Simulation summary

MgHg7Te8 (F-43m) was studied in r2SCAN+rVV10, where its magnetic moment equals 0.00 μB/formula unit.
FeNbTe3 (P2_1/m) was studied in r2SCAN+rVV10, where its magnetic moment equals 0.00 μB per formula unit.
GeS (C2/m) was studied in r2SCAN+rVV10, where its net moment equals 0.00 μB/formula unit.
Si9O16(OH)4 (C2) was studied in r2SCAN+rVV10, where its magnetic moment per formula unit equals 0.00 μB.
RbPd2S2 (I4/mmm) was studied in r²SCAN, where its magnetic moment equals 0.00 μB/formula unit.
Within r²SCAN, MgPo6Te2 (P4/nmm) is found to have a total spin moment of 0.00 μB per formula unit.
ScCoAl5 (P4/mmm) was studied in r²SCAN, where its total magnetic moment equals 0.00 μB/formula unit.
Zr4Co2In5 (P2/m) was studied in r²SCAN, where its magnetic moment per formula unit equals 0.00 μB.
Within r2SCAN+D4, GaWCl6 (Pm) is found to have a net moment per formula unit of 0.00 μB.
Within DFT-LDA, UAsSe (I4/mmm) (remark: another spin order may be lower) is found to have a net magnetic moment of 1.88 μB per formula unit.
Hf3Zr2Co2 (C2/m) was studied in r²SCAN, where its magnetic moment per formula unit equals 1.53 μB.
Within DFT-LDA, NiAgCo2 (P4/mmm) (remark: another spin order may be lower) is found to have a net magnetic moment of 4.0 μB per formula unit.
Within r2SCAN+rVV10, PdPtSe4 (C2/m) is found to have a total magnetic moment of 0.00 μB/formula unit.
Within r2SCAN+D4, Y3GeN2 (C2/m) is found to have a total spin moment of 0.00 μB per formula unit.
Pb2InSnTe4 (R-3m) was studied in GGA-PBE, where its magnetic moment equals 0.00 μB per formula unit.
MoAs2 (C2/m) was studied in r²SCAN, where its total magnetic moment per formula unit equals 0.00 Bohr magnetons.
Within r²SCAN, Cs3Ir2Br9 (P6_3/mmc) is found to have a magnetic moment of 0.00 μB per formula unit.
Within DFT-LDA, ZnCdNi4O8 (F-43m) (remark: another spin order may be lower) is found to have a magnetic moment of 3.53 μB/formula unit.
Within PBE+D3(BJ), VAsCl (Amm2) is found to have a total magnetic moment per formula unit of 0.00 Bohr magnetons.
Within r2SCAN+U, CoRuO2(BO3) (P-1) is found to have a total magnetic moment of 0.00 μB/formula unit.
SrLa5 (P4/mmm) was studied in r²SCAN, where its total spin moment equals 0.00 μB per formula unit.
Within r2SCAN+U, NiCoScF7 (P2_12_12) is found to have a net magnetic moment of 0.00 μB/formula unit.
Sc12Co6Pt (Im-3) was studied in r²SCAN, where its total magnetic moment equals 0.32 μB/formula unit.
CuAu-type NiPt was studied in WC, where its magnetic moment equals 0.97 μB/formula unit.
Within r2SCAN+rVV10, ThI3Cl (P-1) is found to have a total spin moment per formula unit of 0.00 μB.
SmCuS2 (P2_1/c) was studied in r2SCAN+rVV10 (remark: 4f moments left out), where its total magnetic moment per formula unit equals 0.00 Bohr magnetons.
TlPdF5 (P2_12_12_1) was studied in r²SCAN, where its net moment per formula unit equals 0.00 μB.
Within RPBE, braunite (Mn7SiO12) (remark: in its own antiferromagnetic order) is found to have a net moment of 0.00 μB/formula unit.
Cd2Gd2NiPtGe4 (C222) was studied in PBEsol+U (remark: another spin order may be lower), where its total magnetic moment per formula unit equals 14.18 μB.
Mg5CuO6 (P2/m) was studied in RPBE (remark: another spin order may be lower), where its net moment per formula unit equals 1.00 μB.
CsMoO(P2O7) (P2_1/c) was studied in r2SCAN+U, where its magnetic moment equals 0.00 μB per formula unit.
Within r2SCAN+U, LiPuO4 (P2_1/c) is found to have a net magnetic moment of 0.00 μB per formula unit.